Simulation summary

[DFT (LDA)] wurtzite Si0.5Ge0.5, +3.6% [11-20]/[0001] shear strain: softest optical mode frequency at q = 0 (negative if unstable) = 66.75 1/cm
[DFT (r2SCAN)] ZrOsSi (P-62m): crystal density = 10.76 g/cc, energy above the convex hull of competing phases = 14 meV atom⁻¹, energy of cohesion = 7.06 eV atom⁻¹, density of states at the Fermi level = 0.44 per eV per atom
[r2SCAN with HSE06 band edges] aragonite CaCO3 (Pnma), F on O's site, site 4c at 0.1 0.25 0.58 (remark: further charges may be stable): (+1/-1) defect level above the top of the valence band = 3.23 eV, (+1/-1) defect level below the bottom of the conduction band = 2.98 eV
[r2SCAN+rVV10] Mg5Al(OH)13·4H2O (No. 1): m_e* = 1.00 m_0
[hybrid DFT (HSE06)] PbPaCl6 (P-31c): computed E_gap = 3.1 eV
[DFT (r2SCAN)] Rb2NaInF6 (Fm-3m): cell volume per atom = 16 Å3/atom
[DFT (r2SCAN)] SrCuBiSe3 (P21/m) (remark: doubtful): reciprocal of the direction-averaged inverse hole effective mass = 1.276 m_0
[HSE06+BSE] Ca4O3F2 (C2/m): ground-state direct-exciton binding energy = 0.686 eV, excitation energy of the lowest-lying bright excitonic state = 4.959 eV, refractive index at 589 nm including excitonic effects = 1.779
[r2SCAN+rVV10] RbK2SbCl6 (No. 146): cell volume per atom = 33 Å3/atom
[hybrid DFT (HSE06)] Ga3AsSb2 (No. 119): computed E_gap = 0.6 eV
[r2SCAN+U] MgFeF5 (No. 14), at a temperature of 300 K: grain-interior phonon thermal conductivity parallel to a at 100 nm grain size = 2.1 W/(m K), lattice thermal conductivity along the b axis within a single 100 nm grain = 2.4 W/(m K), intragranular κ_lat along the c axis (grain size 100 nm) = 1.9 W/(m K)
[DFT (r2SCAN)] osarsite (OsAsS) (P21/c), 189Os Mössbauer spectrum: Os isomer shift relative to a ¹⁸⁹Ir source = 0.56 mm/s
[HSE06+D3] CO2-III: m_e* = 0.71 m_0
[DFT (r2SCAN)] MgNbRh2 (No. 139): imaginary dielectric function ε_2 (interband only) at 0.5 eV = 36, imaginary dielectric function ε_2 (interband only) at 0.75 eV = 33, imaginary dielectric function ε_2 (interband only) at 1 eV = 27, imaginary dielectric function ε_2 (interband only) at 1.25 eV = 27, imaginary dielectric function ε_2 (interband only) at 1.5 eV = 29, imaginary dielectric function ε_2 (interband only) at 2 eV = 24
[DFT (r2SCAN)] Ba2BiV3O11 (No. 14): single-crystal elastic constant C46 = -4.6 GPa
[r2SCAN with HSE06 band edges] ordered Ga0.25Al0.75N (No. 215), V_{Ga}: (-2/-3) defect level above the top of the valence band = 3.54 eV, (-2/-3) defect level below the bottom of the conduction band = 1.09 eV